Simulation summary

Q: What does HSE06 + SOC give for electron carriers in orthorhombic strontium lanthanum gallium oxide (Sr$_2$LaGaO$_5$) in Fmmm?
A: The maximum power factor divided by relaxation time at room temperature is 13 ×10¹⁰ W/(m K² s), the maximum power factor divided by relaxation time at 600 K is 23 ×10¹⁰ W/(m K² s) and the maximum power factor divided by relaxation time at 900 K is 26 ×10¹⁰ W/(m K² s).

Q: What does r2SCAN + SOC give for electrons in HfPdSi in Pnma (remark: The undoped crystal's own electrons and holes change the coefficient by 10 μV/K or more up to 10²⁰ per cm³ at 300 K, up to 10²⁰ at 600 K and up to 10²¹ at 900 K, and the second set's often at heavier doping and lower temperature too. Those values hang on the overlap, and on giving electrons and holes the same relaxation time. HSE06 gives these bands no gap)?
A: The maximum power factor divided by relaxation time at room temperature is 7.5 ×10¹⁰ W/(m K² s), the maximum power factor divided by relaxation time at 600 K is 24 ×10¹⁰ W/(m K² s) and the maximum power factor divided by relaxation time at 900 K is 32 ×10¹⁰ W/(m K² s).

Task: estimate the r2SCAN + SOC result for electron carriers in tetragonal CsSbClF$_3$ in I-42m.
Answer: maximum power factor divided by relaxation time at room temperature 14 ×10¹⁰ W/(m K² s), maximum power factor divided by relaxation time at 600 K 22 ×10¹⁰ W/(m K² s) and maximum power factor divided by relaxation time at 900 K 28 ×10¹⁰ W/(m K² s)

Q: What does r2SCAN + SOC give for mobile holes (h⁺) in pyrochlore Ta$_2$Ca$_2$O$_7$?
A: The maximum power factor divided by relaxation time at room temperature is 15 ×10¹⁰ W/(m K² s), the maximum power factor divided by relaxation time at 600 K is 24 ×10¹⁰ W/(m K² s) and the maximum power factor divided by relaxation time at 900 K is 25 ×10¹⁰ W/(m K² s).

Task: estimate the HSE06 + SOC result for mobile holes (h⁺) in orthorhombic PdGeS in Pca2$_1$.
Answer: maximum PF/τ at room temperature with a Seebeck coefficient of at least 100 μV/K in magnitude 10 ×10¹⁰ W/(m K² s)

Q: What does HSE06 + SOC give for holes in BeGeN2 in Pna21?
A: The maximum power factor divided by relaxation time at room temperature is 13 ×10¹⁰ W/(m K² s), the maximum power factor divided by relaxation time at 600 K is 38 ×10¹⁰ W/(m K² s) and the maximum power factor divided by relaxation time at 900 K is 65 ×10¹⁰ W/(m K² s).

Q: What does r2SCAN + SOC give for holes in Ca2MgAs2 in Cmc21?
A: The maximum power factor divided by relaxation time at room temperature is 5.5 ×10¹⁰ W/(m K² s), the maximum power factor divided by relaxation time at 600 K is 18 ×10¹⁰ W/(m K² s) and the maximum power factor divided by relaxation time at 900 K is 32 ×10¹⁰ W/(m K² s).

Task: estimate the r2SCAN + SOC result for electron carriers in cubic Mg$_4$P$_6$N$_{12}$Te in I-43m.
Answer: maximum power factor divided by relaxation time at room temperature 7.4 ×10¹⁰ W/(m K² s), maximum power factor divided by relaxation time at 600 K 25 ×10¹⁰ W/(m K² s) and maximum power factor divided by relaxation time at 900 K 46 ×10¹⁰ W/(m K² s)

Q: What does HSE06 + SOC give for electrons in BaGa2SiS6 in P1?
A: The maximum power factor divided by relaxation time at room temperature is 7.0 ×10¹⁰ W/(m K² s), the maximum power factor divided by relaxation time at 600 K is 21 ×10¹⁰ W/(m K² s) and the maximum power factor divided by relaxation time at 900 K is 36 ×10¹⁰ W/(m K² s).

Task: estimate the r2SCAN + SOC result for mobile holes (h⁺) in trigonal cadmium zinc telluride (CdZnTe$_2$) in P3m1.
Answer: maximum PF/τ at room temperature with a Seebeck coefficient of at least 100 μV/K in magnitude 2.7 ×10¹⁰ W/(m K² s)

Q: What does r2SCAN + SOC give for electrons in Rb3CuO2 in P21/c?
A: The maximum power factor divided by relaxation time at room temperature is 3.6 ×10¹⁰ W/(m K² s), the maximum power factor divided by relaxation time at 600 K is 10 ×10¹⁰ W/(m K² s) and the maximum power factor divided by relaxation time at 900 K is 17 ×10¹⁰ W/(m K² s).

Q: What does HSE06 + SOC give for mobile holes (h⁺) in orthorhombic potassium copper niobium selenide (K$_2$CuNbSe$_4$) in Fddd?
A: The maximum power factor divided by relaxation time at room temperature is 11 ×10¹⁰ W/(m K² s), the maximum power factor divided by relaxation time at 600 K is 30 ×10¹⁰ W/(m K² s) and the maximum power factor divided by relaxation time at 900 K is 44 ×10¹⁰ W/(m K² s).

Q: What does r2SCAN + SOC give for mobile holes (h⁺) in antifluorite K$_2$S (remark: The holes are so heavy that they may hop rather than move in bands, which the calculation assumes)?
A: The maximum power factor divided by relaxation time at room temperature is 15 ×10¹⁰ W/(m K² s), the maximum power factor divided by relaxation time at 600 K is 19 ×10¹⁰ W/(m K² s) and the maximum power factor divided by relaxation time at 900 K is 19 ×10¹⁰ W/(m K² s).

Q: What does r2SCAN + SOC give for mobile holes (h⁺) in rhombohedral bismuth magnesium telluride (Bi$_2$MgTe$_4$) in R-3m (remark: The undoped crystal's own electrons and holes change the coefficient by 10 μV/K or more up to 10¹⁹ per cm³ at 600 K and up to 10²⁰ at 900 K, and the second set's often at heavier doping and lower temperature too. Those values, of which some even have their sign reversed, hang on the gap, and on giving electrons and holes the same relaxation time. r2SCAN usually makes a gap too narrow. HSE06 gives these bands a gap of 0.32 eV)?
A: The maximum PF/τ at room temperature with a Seebeck coefficient of at least 100 μV/K in magnitude is 3.1 ×10¹⁰ W/(m K² s).

Task: estimate the r2SCAN + SOC result for mobile holes (h⁺) in hexagonal Rb$_2$GeSi$_3$O$_9$ in P6$_3$/m.
Answer: maximum power factor divided by relaxation time at room temperature 14 ×10¹⁰ W/(m K² s), maximum power factor divided by relaxation time at 600 K 23 ×10¹⁰ W/(m K² s) and maximum power factor divided by relaxation time at 900 K 26 ×10¹⁰ W/(m K² s)

Q: What does r2SCAN + SOC give for mobile holes (h⁺) in rhombohedral magnesium hafnium fluoride (MgHfF$_6$) in R-3 (remark: The holes are so heavy that they may hop rather than move in bands, which the calculation assumes)?
A: The maximum power factor divided by relaxation time at room temperature is 29 ×10¹⁰ W/(m K² s), the maximum power factor divided by relaxation time at 600 K is 36 ×10¹⁰ W/(m K² s) and the maximum power factor divided by relaxation time at 900 K is 38 ×10¹⁰ W/(m K² s).